Computed values

HSE06 predicts that La on Hf's site next to Si on Hf's site in HfZrO4 (Pc) (an ordered alloy) (remark: some electrons of La_Hf–Si_Hf(-3) may be the host's own) has a total magnetisation (charge state -3) of 0 μB.

HSE06 predicts that Sn on Ga's site next to Te on As's site in zinc-blende GaAs (F-43m) has a total magnetisation (charge state +2) of 0 μB and a total magnetisation (charge state 0) of 0 μB.

HSE06 predicts that a pair made of Ga on the Ti site and Ga on the Ti site in rutile titanium dioxide (P4$_2$/mnm) (remark: sensitive to the host's soft mode; Ga_Ti–Ga_Ti can rearrange into a lower defect) has a total magnetisation (charge state 0) of 0 μB and a total magnetisation (charge state -2) of 0 μB.